{"formula": "Hf1 Ir2 Ti1 Y1", "sg": "F222, #22", "xc": "PBEsol+DMFT", "electronic heat capacity coefficient γ [mJ/(mol K²)]": 11.485}